DFT results

## SiSnGe2O8 (space group Imm2)
HSEsol results
calculated minimum direct band gap: 3.801 eV